First-principles data

| Compound | Space group | Theory | Remark | Result |
|---|---|---|---|---|
| ZrZnGa2 | P4/mmm, #123 | DFT (r2SCAN) | - | unit-cell volume 66.04 Å³; number of formula units Z 1 |
| In2Ga2NSb3 | Pmm2, #25 | DFT (PBEsol) | - | unit-cell volume (Z = 1) 206.1 Å³ |
| LuMn2B6 | Immm, #71 | SevenNet-l3i5 (machine-learned potential) | - | unit-cell volume 161.6 Å³; number of atoms in the cell 18; volume per atom 8.977 Å³ |
| KCd2Hg2As3 | R-3m, #166 | DFT (PBEsol) | - | unit-cell volume (hexagonal axes, Z = 3) 629.5 Å³ |
| ZrWN2 | P-3m1 | WC | - | unit-cell volume (Z = 1) 43.92 Å³; volume per atom 10.98 Å³ |
| Pt7Pd2 | P-62m | hybrid DFT (HSE06) | - | unit-cell volume 137.0 Å³; number of formula units Z 1 |
| Co4AlInGaGe | Pmm2, #25 | DFT (PBEsol) | - | unit-cell volume (Z = 1) 98.90 Å³ |
| Ti2VCoZnSi | Pc | DFT (r2SCAN) | - | unit-cell volume 655.2 Å³; number of formula units Z 8 |
| Cu2Sn | P4/nmm, #129 | hybrid DFT (HSE06) | - | unit-cell volume (Z = 2) 96.29 Å³; volume per atom 16.05 Å³ |
| Na3Ga3SiSe8 | P4/nbm | r²SCAN+rVV10 | - | unit-cell volume 751.5 Å³; number of atoms in the cell 30; volume per atom 25.05 Å³ |
| Li2MnV(PO4)2 | P21/m, #11 | DFT (r2SCAN) | - | unit-cell volume (28 atoms) 295.1 Å³ |
| SrCaS4 | C2/m, #12 | MACE-MPA-0 (machine-learned potential) | - | unit-cell volume 306.1 Å³; number of formula units Z 2 |
| MoAu | Pmmn, #59 | MACE-MPA-0 (machine-learned potential) | doubtful: it relaxed to a cell whose proportions differ from the given one's by over 8% | unit-cell volume 66.47 Å³; number of formula units Z 2 |
| TiNb5Co8Ag2 | P2/m, #10 | DFT (r2SCAN) | doubtful | unit-cell volume 223.8 Å³; number of atoms in the cell 16 |
| Mg2SbN3 | C2/c | SG4 | - | unit-cell volume 303.6 Å³; number of formula units Z 4 |
| VPdS2 | P-6m2, #187 | PET-OMAD-S (machine-learned potential) | - | unit-cell volume (4 atoms) 60.49 Å³; volume per atom 15.12 Å³ |